Crystal	Space group	Method	Remark	Result
ScPdP	P-62m	r²SCAN	-	unit-cell volume (Z = 3) 142.6 Å³
intermetallic Li3Au4Zn	P4/mmm	r²SCAN	-	unit-cell volume (Z = 1) 119.9 Å³; volume per atom 14.99 Å³
copper yttrium selenide CuYSe2	P3m1	PET-OMat-S (machine-learned potential)	doubtful: it relaxed to a cell whose proportions differ from the given one's by over 8%	unit-cell volume (Z = 1) 118.1 Å³
lanthanum nickel nitride LaNiN	P42/mmc	r2SCAN+rVV10	-	unit-cell volume (Z = 2) 97.68 Å³; volume per atom 16.28 Å³
TiSi2C3	P63mc	PET-OMAD-S+D3(BJ) (machine-learned potential)	-	unit-cell volume 131.7 Å³; number of atoms in the cell 12
intermetallic RhCu4Al5	P4/m	GGA-PBEsol	-	unit-cell volume (10 atoms) 129.2 Å³
cesium scandium selenide CsScSe2	P63/mmc	r2SCANh	-	unit-cell volume (Z = 2) 233.0 Å³
potassium zinc arsenide KZn2As2	I4/mmm	GGA-PBEsol	-	unit-cell volume (Z = 2) 225.0 Å³
lithium silver tantalum oxide LiAgTa2O6	R32	MACE-MPA-0 (machine-learned potential)	-	unit-cell volume (hexagonal axes, Z = 3) 354.0 Å³; volume per atom 11.80 Å³
intermetallic NbMn2Ni9	P4/mmm	r²SCAN	-	unit-cell volume (12 atoms) 138.2 Å³
InAl3As4	Pmm2	PET-OMAD-S+D3(BJ) (machine-learned potential)	-	unit-cell volume 187.1 Å³; number of formula units Z 1
In5GaP3Sb3	Pmm2	WC	-	unit-cell volume 351.8 Å³; number of formula units Z 1; volume per atom 29.32 Å³
CaCuGeSe3	P-6	r²SCAN	-	unit-cell volume 140.9 Å³; number of atoms in the cell 6
In7Si2	Cmce	r²SCAN	-	unit-cell volume 3652 Å³; number of formula units Z 16
barium lead antimonide BaPb2Sb2	R-3m	r2SCAN+rVV10	-	unit-cell volume (hexagonal axes) 544.7 Å³; number of atoms in the cell 15
intermetallic Ca2Cu3Ga6	P-62m	r²SCAN	-	unit-cell volume (11 atoms) 198.9 Å³
intermetallic WPt3	P63/mmc	AM05	-	unit-cell volume 119.7 Å³; number of atoms in the cell 8; volume per atom 14.97 Å³
intermetallic Ca2LaPt2	P21/m	r²SCAN	-	unit-cell volume (Z = 2) 278.8 Å³
ordered GeSe0.875S0.125	P-1	r2SCAN+D4	-	unit-cell volume 756.5 Å³; number of atoms in the cell 32; volume per atom 23.64 Å³
BaRh2Ge2As4	P21/c	r²SCAN	-	unit-cell volume (Z = 2) 400.5 Å³
Pb4GeSeTe4	R3m	GGA-PBEsol	-	unit-cell volume (hexagonal axes) 922.6 Å³; number of formula units Z 3
ScRbO2	R-3m	GGA-PBEsol	-	unit-cell volume (hexagonal axes, Z = 3) 195.6 Å³
PbZnSSe	P63mc	PET-MAD-S 1.6 (machine-learned potential)	-	unit-cell volume (Z = 2) 207.3 Å³
Ge3Te4	R-3m	r²SCAN	-	unit-cell volume (hexagonal axes, 21 atoms) 588.8 Å³